{"compound": "IrNi2Ru3", "space_group": "P3m1, #156", "method": "HSE06 hybrid DFT", "remark": "doubtful: the cells may be in different spin or electronic states, so their differences needn't come from the stated change", "near-Fermi-level density of states (DOS, window half-width ≈ 0.2 eV) [states/eV per atom]": 0.681}
{"compound": "C8H12F6N4O6S2Zn", "space_group": "P-1, #2", "method": "r2SCAN+rVV10", "elastic stiffness C24 [GPa]": 1.3, "elastic stiffness C25 [GPa]": -1.8, "elastic stiffness C26 [GPa]": -1.9, "elastic stiffness C34 [GPa]": -2.3, "elastic stiffness C35 [GPa]": -1.8, "elastic stiffness C36 [GPa]": 0.5}